Q: What does r²SCAN give for Ir₂TaMg₂ (I4/mmm, #139)?
A: The conventional cell volume (Z = 2) is 168.2 Å³ and the volume per atom is 16.82 Å³.